Simulation summary

compound, space group, theory, cell volume V (Z = 2) [Å³]
Hg3SSeTe, Imm2, DFT-LDA, 345.6